Crystal  Symmetry  Theory  Remark  Result
Ca3SnN  Pm-3m  DFT-r2SCAN  -  total magnetic moment 0.44 μB per formula unit
CrFe₄Pd  F4̄3m, No. 216  DFT (LDA)  -  total magnetic moment 10.74 μB/formula unit
Li₃Co₄Al₅  P4/mmm, No. 123  DFT-r2SCAN  the magnetic order is undecided  total spin moment 0.00 μB per formula unit
Mn₂FeCr₃O₈  R3̄m, No. 166  r2SCAN+U  -  magnetic moment 0.00 μB/formula unit
Sc₃In₂N₅  Cmmm, No. 65  DFT-r2SCAN  -  magnetic moment 0.00 μB per formula unit
LuS2  P21/c  DFT-PBE  -  total spin moment 0.00 μB per formula unit
Au2SiS4  I222  r2SCAN+rVV10  -  net moment per formula unit 0.00 μB
LaBN2  R-3m  DFT-PBE  -  net moment 0.00 μB/formula unit
CrHfCN  P2₁/c, No. 14  HSE12s  another spin order may be lower  magnetic moment 2.94 μB per formula unit
stannite Cu₂MnSnSe₄  I4̄2m, No. 121  DFT-PBEsol  other calculations of this phase find no net moment  total spin moment 4.71 μB per formula unit
CeTh₆ZrO₁₆  R3̄m, No. 166  DFT-r2SCAN  -  net magnetic moment 0.00 μB/formula unit
YCu₂H  P4/nmm, No. 129  DFT-PBE  -  total magnetic moment 0.00 μB per formula unit
Li₂MnInF₇  Imma, No. 74  DFT-r2SCAN  -  total magnetic moment per formula unit 0.00 μB
CuCrO4  Pnma  r2SCAN+rVV10  -  magnetic moment 0.00 μB per formula unit
Pd₅Mn₂Sb  I4/mmm, No. 139  vdW-DF-cx  not the ground state  total spin moment 8.49 μB/formula unit
Lu₂Mo₃O₁₂  P4̄2₁m, No. 113  DFT-r2SCAN  -  total magnetic moment 0.00 μB/formula unit